Calculated properties

cubic MoO<sub>3</sub>
functional: r2SCAN meta-GGA
cell volume V (Z = 1): 54.42 Å³

tetragonal Mg<sub>4</sub>Ni<sub>3</sub>O<sub>8</sub> (space group I4/mmm)
functional: r2SCAN meta-GGA
unit-cell volume: 285.3 Å³
number of atoms in the cell: 30

tetragonal Ba<sub>4</sub>CaZn (space group P4/mmm)
functional: DFT (PBEsol)
volume of the conventional unit cell: 276.4 Å³
number of formula units Z: 1

cubic C (space group Fd-3m)
functional: PET-OMAD-S (machine-learned potential)
conventional cell volume: 44.91 Å³
number of atoms in the cell: 8
volume per atom: 5.614 Å³

orthorhombic Ba<sub>2</sub>ZnCd<sub>3</sub>Ge<sub>4</sub> (space group C222)
functional: r²SCAN+SOC
cell volume: 485.0 Å³
number of formula units Z: 2

trigonal Zn<sub>3</sub>SSe<sub>2</sub> (space group P3m1)
functional: r²SCAN-L
conventional cell volume: 262.4 Å³
number of formula units Z: 2

Cu2Te3 (space group C2/m)
functional: vdW-DF-cx
volume of the unit cell: 451.0 Å³
number of atoms in the cell: 20

Sr6As3N (space group P21/c)
functional: r²SCAN+rVV10
unit cell volume: 606.8 Å³
number of atoms in the cell: 20
volume per atom: 30.34 Å³

Y2GaGe (space group Amm2)
functional: r2SCAN meta-GGA
unit cell volume: 185.8 Å³
number of atoms in the cell: 8

trigonal Ti<sub>3</sub>Nb<sub>3</sub>Al<sub>2</sub>C<sub>4</sub> (space group P3m1)
functional: SevenNet-l3i5 (machine-learned potential)
conventional cell volume: 158.8 Å³
number of formula units Z: 1

monoclinic Cd<sub>8</sub>SO<sub>4</sub>SeTe<sub>2</sub> (space group Pm)
functional: r2SCAN meta-GGA
unit cell volume (Z = 1): 355.6 Å³

cubic Zr<sub>3</sub>Pd (space group Pm-3n)
functional: HSE06 hybrid DFT
unit cell volume: 163.5 Å³
number of formula units Z: 2
volume per atom: 20.44 Å³

tetragonal Li<sub>2</sub>BaSiTe<sub>4</sub> (space group I-42m)
functional: HSE06 hybrid DFT
unit cell volume: 506.1 Å³
number of formula units Z: 2

CrB-type ScSi
functional: revTPSS
cell volume (Z = 4): 142.4 Å³

NiRuAl2 (space group Fm-3m)
functional: r2SCAN meta-GGA
volume of the conventional unit cell (16 atoms): 199.7 Å³

orthorhombic Rh<sub>2</sub>ZnAl (space group Pmma)
functional: r2SCAN meta-GGA
cell volume: 105.8 Å³
number of formula units Z: 2